First-principles data

MACE-MPA-0 (machine-learned potential) gives Ti7Bi in I4/mmm a lowest ω_opt(Γ) (< 0 if imaginary) of 89.64 cm^-1.